Calculated properties

Compound & Symmetry & Case & Functional & Fermi-level-referenced binding energy (BE) [eV] & Core-level ΔEb [eV] & Core-level binding energy shift due to initial-state effects [eV] & Core-level shift due to final-state effects [eV] \\
\hline
ScPtZn & Cmcm, no. 63 & Sc(2p) photoemission peak, reference: scandium, in space group 194 & DFT-r2SCAN & 398.84 & 0.54 & 0.24 & 0.29 \\